When La3CuZrS7 in P63, #173 is calculated with PET-MAD-S 1.6 (machine-learned potential) (remark: doubtful), the cell volume V (24 atoms) is 576.0 Å³.
When MnFe3PtPd in Pmm2, #25 is calculated with PET-OMat-S (machine-learned potential), the cell volume V (Z = 1) is 76.32 Å³.
When HfGeSiO6 in P2, #3 is calculated with r²SCAN, the cell volume V is 161.2 Å³ and the number of formula units Z is 1.
When MgAgAs in F-43m is calculated with HSE, the cell volume V is 250.1 Å³ and the number of atoms in the cell is 12.
We ran r²SCAN on Zr2MoRu in Fm-3m, #225 and found that its cell volume V (16 atoms) is 285.2 Å³.
We ran PET-OMAD-S (machine-learned potential) on Ga4AsN3 in P-43m and found that its cell volume V (Z = 1) is 110.7 Å³.
When Zr6CdAg in Pm-3, #200 is calculated with GGA-PBEsol, the cell volume V (Z = 1) is 167.2 Å³ and the volume per atom is 20.90 Å³.
We ran r²SCAN on Ni6Au2Sn4BiSb in P1, #1 and found that its cell volume V is 247.0 Å³ and its number of atoms in the cell is 14.
We ran GGA-PBEsol on Ba2MgMoO6 in Fm-3m, #225 and found that its cell volume V (40 atoms) is 521.4 Å³.
We ran MACE-MPA-0 (machine-learned potential) on Sn2SeSO10 in C2, #5 and found that its cell volume V (28 atoms) is 408.0 Å³.
We ran GGA-PBEsol on Be2Ag4SiGeTe8 in Amm2, #38 and found that its cell volume V (32 atoms) is 887.1 Å³.
When MoPtSi in P-62m, #189 is calculated with GGA-PBE, the cell volume V (Z = 3) is 132.9 Å³.